Calculated properties

Calculations on AlGaRu$_2$ (P4/mmm) with r²SCAN yield a resistivity times mean free path along worst axis of 6.46 ×10⁻¹⁶ Ω m².
With r²SCAN, we obtain for CsC8 (P6222) a resistivity times mean free path along worst axis of 391 ×10⁻¹⁶ Ω m².